1. orthorhombic Ga5Pd3Sr2 [Ibam, orthorhombic]: r²SCAN heat of formation -0.70 eV atom⁻¹
2. C14 Laves phase Fe2Ta: MACE-MPA-0 (a learned potential that was trained on PBE), at its own relaxed structure and not DFT's heat of formation -0.20 eV atom⁻¹ [observed: formation enthalpy -57.8 kJ/mol]
3. PtSe2Cl2 [C2/m]: r2SCAN+rVV10 heat of formation -0.57 eV atom⁻¹
4. orthorhombic Ce3LaO4Br4 [Amm2, orthorhombic]: r2SCAN+rVV10 heat of formation -3.25 eV atom⁻¹
5. triclinic CaKI2Br [P1, triclinic]: MS-PBEl heat of formation -1.80 eV atom⁻¹
6. monoclinic TmDy2K3Se6 [C2/m, monoclinic]: r2SCAN+rVV10 heat of formation -2.05 eV atom⁻¹
7. tetragonal Pt2ZrSr [P4/mmm, tetragonal]: optB86b-vdW (remark: doubtful: it includes the strain energy of another functional's geometry) heat of formation -0.94 eV atom⁻¹
8. YNbO2(TeO3)2 [Cmce]: r²SCAN heat of formation -2.27 eV atom⁻¹
9. orthorhombic Hf2C3 [Cmcm, orthorhombic]: MS-PBEl heat of formation -0.08 eV atom⁻¹
10. rhombohedral WSn2MgO6 [R3, rhombohedral]: LDA (remark: doubtful: it includes the strain energy of another functional's geometry) heat of formation -2.23 eV atom⁻¹
11. cubic Al2CuSc [Fm-3m, cubic]: r²SCAN heat of formation -0.20 eV atom⁻¹
12. orthorhombic Au2CaSiSe4 [I222, orthorhombic]: HSE06 heat of formation -0.75 eV atom⁻¹
13. tetragonal Ir2Mg2B [P4/mbm, tetragonal]: r²SCAN heat of formation -0.46 eV atom⁻¹
14. tetragonal In3CuPt4Ba2 [P-4m2, tetragonal]: r²SCAN heat of formation -0.66 eV atom⁻¹
15. monoclinic Sn2Pt2Pd3 [C2/m, monoclinic]: r²SCAN heat of formation -0.42 eV atom⁻¹
16. PbAs2Te4 [R-3m]: rVV10 heat of formation -0.09 eV atom⁻¹